{"compound": "Hf₇ScZr₂", "space_group": "#65", "method": "r2SCAN", "nearest-neighbour Hf–Hf distance [Å]": 2.79, "nearest-neighbour Zr–Zr distance [Å]": 2.86, "minimum Hf–Zr interatomic distance [Å]": 2.96, "minimum Sc–Hf interatomic distance [Å]": 3.03}
{"compound": "Cr3Ga", "space_group": "Pm-3n", "method": "r2SCAN", "ρ [g/cm³]": 7.991, "mean nearest-neighbor separation [Å]": 2.339, "cell length a [Å]": 4.544, "avg. NN distance at the Ga site (12 neighbors) [Å]": 2.540, "measured": "a = 4.645 Å (Cr3Si type)"}
{"compound": "FeLaO₆Te", "space_group": "#163", "system": "temperature: 300", "method": "Boltzmann equation in PET-OMat, on a structure that the potential relaxed and DFT didn't", "remark": "without scattering by spins", "κL along b at 300 K (BTE, MLIP) [W/m-K]": 6.06, "c-axis lattice thermal conductivity at 300 K from the Boltzmann transport equation with a machine-learned potential [W/m-K]": 5.16}
{"compound": "Al₈Fe₉In₄", "space_group": "#1", "method": "PBEsol", "computed electronic band gap [eV]": 0.00}